Task: estimate the r2SCAN+U result for monoclinic La<sub>2</sub>NiRhO<sub>6</sub> (P2<sub>1</sub>/c).
Answer: volume of the conventional unit cell 245.8 Å³, number of formula units Z 2 and volume per atom 12.29 Å³

Q: What does rVV10 give for orthorhombic Ta<sub>2</sub>MoWS<sub>8</sub> (Pmm2)?
A: The unit cell volume is 232.0 Å³ and the number of formula units Z is 1.